r2SCAN+rVV10 gives K3H (Cmcm) a magnetic moment of 0.00 μB per formula unit.

r2SCAN predicts that HfNiRuGa (F-43m) has a magnetic moment of 0.59 μB per formula unit.

HSE06 predicts that Zn2SiO4 (I-42d) has a magnetic moment of 0.00 μB per formula unit.

r2SCAN predicts that SrCaSn (Pnma) has a magnetic moment of 0.00 μB per formula unit.

r2SCAN+D4 gives N1 O2 (P-1, No. 2) a magnetic moment of 0.00 μB per formula unit.

LDA predicts that Cu1 Fe1 Pd3 (Cmcm, No. 63) has a magnetic moment of 3.97 μB per formula unit.

r2SCAN gives Ga6 Hg3 Pd1 Rh6 (P4/mmm, No. 123) a magnetic moment of 0.00 μB per formula unit.

LDA predicts that Cl3 K1 Mn1 (P4/mbm, No. 127) (remark: not the ground state) has a magnetic moment of 5.0 μB per formula unit.

r2SCAN+rVV10 predicts that F5 Pa1 (P4/n, No. 85) has a magnetic moment of 0.00 μB per formula unit.

HSE12s predicts that Fe5 Ge1 Ni6 (C2/m, No. 12) (remark: another spin order may be lower) has a magnetic moment of 20.55 μB per formula unit.

HSE06 predicts that Cu1 In2 Sc3 (P4/mmm, No. 123) has a magnetic moment of 0.37 μB per formula unit.

r2SCAN+U+rVV10 predicts that I6 Na1 V1 W1 (P4_2/m, No. 84) has a magnetic moment of 0.00 μB per formula unit.

r2SCAN predicts that Y2AgGa3 (Cm) has a magnetic moment of 0.51 μB per formula unit.

PBE0 gives Hf1 O6 Sr2 Zr1 (R-3, No. 148) a magnetic moment of 0.00 μB per formula unit.

r2SCAN gives Mn1 Pt1 (Pm-3m, No. 221) (remark: not the ground state) a magnetic moment of 4.58 μB per formula unit.

r2SCAN predicts that Al35 B12 N48 Sb1 (P1, No. 1) has a magnetic moment of 0.00 μB per formula unit.

r2SCAN gives Cu6 O8 Zn1 (Fm-3m, No. 225) a magnetic moment of 2.0 μB per formula unit.

HSE06+D3 predicts that Cu3 O4 V1 (I-42m, No. 121) has a magnetic moment of 0.00 μB per formula unit.

r2SCAN gives Ba3 O1 Te2 (Pnma, No. 62) a magnetic moment of 0.00 μB per formula unit.

r2SCAN predicts that Co1 Ga4 Ru1 Sc3 (P-6, No. 174) (remark: the magnetic order is undecided) has a magnetic moment of 0.00 μB per formula unit.

r2SCAN predicts that Al1 As2 K1 S5 (P1, No. 1) has a magnetic moment of 0.00 μB per formula unit.

r2SCAN gives VWMn2Fe2AlSi (P-4m2) a magnetic moment of 0.00 μB per formula unit.

r2SCAN+rVV10 gives B2 Ba2 Mg1 O6 (R-3m, No. 166) a magnetic moment of 0.00 μB per formula unit.

PBE+D3(BJ) predicts that S2 Se8 Ti3 V2 (P3m1, No. 156) (remark: another spin order may be lower) has a magnetic moment of 1.77 μB per formula unit.